Computed values

compound  symmetry  theory  net magnetization [μB per atom]
Cr16O23  C2  r2SCAN+U  0.00
SrRuTeO6  P312  optB88-vdW  0.22